DFT (PBEsol) gives the (010) face of Sc<sub>3</sub>SiS<sub>2</sub> in #71 a surface energy σ of 0.79 J/m^2.

r²SCAN+rVV10 predicts that the (021) face of GeI<sub>3</sub> in #62 has a surface energy σ of 0.13 J/m^2.

r2SCAN meta-GGA predicts that the (10-11) face of ThFeCo<sub>4</sub> in #187 has a surface energy σ of 1.99 J/m^2.

rev-vdW-DF2 predicts that the (010) face of Sr<sub>2</sub>Ag<sub>2</sub>In in #15 (12.2-Å-thick slab) (remark: doubtful: it includes the strain energy of another functional's geometry) has a surface energy σ of 0.80 J/m^2.

r²SCAN+rVV10 gives the (111) face of Cs<sub>2</sub>Sn<sub>2</sub>Se<sub>3</sub> in #198 a surface energy σ of 0.23 J/m^2.

r2SCAN meta-GGA gives the (20-21) surface of SrSi4O9 in P321 a surface energy σ of 1.33 J/m^2.

r2SCAN meta-GGA predicts that the (10-1) surface of InGa3O6 in Cm has a surface energy σ of 0.75 J/m^2.

r2SCAN meta-GGA gives the (001) face of Ge (germanium) in #4 a surface energy σ of 0.84 J/m^2. Experimentally, Ge (Fd-3m) has a surface energy of 1.06 J/m² ({111} implied).

r2SCAN meta-GGA predicts that the (105) face of Zr<sub>2</sub>O in #141 has a surface energy σ of 1.94 J/m^2.

r²SCAN+rVV10 gives the (0001) face of MnS<sub>2</sub> (manganese disulphide) in #164 a surface energy σ of 0.17 J/m^2.

r2SCAN meta-GGA gives the (001) face of Li<sub>2</sub>Zr<sub>3</sub>Pt<sub>2</sub>AuIn<sub>3</sub> in #119 a surface energy σ of 1.75 J/m^2.

r2SCAN meta-GGA gives the (111) face of MnFe<sub>5</sub>Si<sub>4</sub> in #63 a surface energy σ of 1.90 J/m^2.

r2SCAN meta-GGA gives the (0001) surface of Ti2Ta2AlC3 in P63mc a surface energy σ of 2.31 J/m^2.

r²SCAN+rVV10 predicts that the (100) face of CsAs<sub>2</sub>Te<sub>4</sub> in #2 (remark: perhaps lowered by a distortion) has a surface energy σ of 0.26 J/m^2.

r²SCAN+rVV10 gives the (301) face of HgZn<sub>4</sub>Se<sub>5</sub> in #5 a surface energy σ of 0.48 J/m^2.

r2SCAN meta-GGA gives the (001) face of La<sub>2</sub>Y<sub>3</sub>Ni<sub>2</sub> in #12 (terminated by Y over Ni) a surface energy σ of 0.96 J/m^2.

PET-OMAD-S (machine-learned potential) gives the (110) surface of CaMgGa2 in Fm-3m (12.2 Å film) a surface energy σ of 0.59 J/m^2.

HISS gives the (001) face of KCuS in #62 (9.3-Å-thick slab) (remark: doubtful: it includes the strain energy of another functional's geometry) a surface energy σ of 0.39 J/m^2.

r²SCAN+rVV10 gives the (11-2) face of Ta<sub>5</sub>W in #12 a surface energy σ of 3.02 J/m^2.

PET-OMat-S (machine-learned potential) predicts that the (100) face of CaIrCoSi<sub>2</sub> in #119 (5.9-Å-thick slab) has a surface energy σ of 1.72 J/m^2.

r2SCAN meta-GGA predicts that the (010) face of Pb<sub>5</sub>S<sub>4</sub>Te in #71 (12.1-Å-thick slab) has a surface energy σ of 0.10 J/m^2.

r2SCAN meta-GGA gives the (4-3-11) face of Sr<sub>6</sub>CdSn(BO<sub>3</sub>)<sub>6</sub> in #148 (remark: may be polar) a surface energy σ of 1.08 J/m^2.

r2SCAN meta-GGA predicts that the (20-1) face of Ca<sub>4</sub>Pd<sub>4</sub>Si<sub>3</sub> in #15 (terminated by Ca over Ca and Pd) has a surface energy σ of 1.21 J/m^2.

r²SCAN+rVV10 gives the (331) face of thiospinel CoRh<sub>2</sub>S<sub>4</sub> in #227 a surface energy σ of 1.40 J/m^2.